First-principles data

HSEsol predicts that Zr$_{2}$S in P6$_{3}$/mmc, No. 194 ([0001] axis strained uniaxially by -1.5%) has a calculated band gap of 0.00 eV.
HSE06 hybrid DFT predicts that Na$_{2}$Se$_{3}$ in Pnma, No. 62 has a calculated band gap of 1.40 eV.
HSE06 hybrid DFT gives MgCdZn2S4 in P-4m2 a calculated band gap of 3.07 eV.
HSE06 hybrid DFT predicts that V$_{2}$S$_{3}$ in P2$_{1}$/m, No. 11 has a calculated band gap of 1.09 eV.
WC predicts that Ni4N in Pm-3m has a calculated band gap of 0.00 eV.
r2SCAN+U predicts that WBaTl$_{2}$F$_{8}$ in P$\bar{1}$, No. 2 has a calculated band gap of 2.43 eV.
HSE06 hybrid DFT predicts that HgKP$_{3}$O$_{9}$ in P2$_{1}$2$_{1}$2$_{1}$, No. 19 has a calculated band gap of 4.98 eV.
r2SCAN meta-GGA gives the (11$\bar{2}$0) surface plane of Zn$_{2}$AgBa in R3m, No. 160 (6.7 Å thin film) a calculated band gap of 0.00 eV.